DFT results

LiUO$_{5}$B [P2$_{1}$/c], for T = 300 K
functional: r2SCAN
lattice thermal conductivity: 3.2 W/(m K)
isotopically pure lattice thermal conductivity: 3.2 W/(m K)
lattice thermal conductivity in 100 nm grains: 2.3 W/(m K)
lattice thermal diffusivity: 1.4 mm²/s
isochoric heat capacity: 2.27 MJ/(m³ K)
heat capacity weighted anharmonic linewidth percent of frequency: 2.6

Al$_{8}$NiTi$_{2}$ [P4/mmm], at the lattice parameters of Zr$_{2}$NiAl$_{8}$
functional: PBEsol
calculated band gap: 0.00 eV

2D heterostructure WTeS/MoSi$_{2}$N$_{4}$
functional: r2SCAN+rVV10 with HSE06 band edges
remark: this method failed a lab check: barrier for holes
hole barrier from the lower sheet into the upper: 0.034 eV

Sn$_{4}$AuCs$_{5}$ [I$\bar{4}$], (101)-oriented surface
functional: r2SCAN
remark: may be polar
surface energy: 0.21 J/m2

ZnCoSc [Pnma]
functional: r2SCAN
net magnetic moment: 0.00 μB/atom

B3 magnesium sulfide
functional: r2SCAN
refractive index: 1.939
lab value: MgS (Fm-3m): refractive index = 2.271 (at 589 nm, 298 K)

InLa$_{3}$S$_{6}$ [P2$_{1}$2$_{1}$2]
functional: r2SCAN
highest phonon frequency: 370 cm-1
highest longitudinal phonon frequency at gamma: 370 cm-1
mean phonon frequency: 175 cm-1
Debye temperature of the mean phonon frequency: 335 K
widest phonon gap: 12 cm-1
zero point energy: 32.5 meV/atom

Ca3NiPt8 [R-3m]
functional: r2SCAN
mean Bader charge (Ca): 1.43 e
mean Bader charge (Ni): 0.07 e
mean Bader charge (Pt): -0.55 e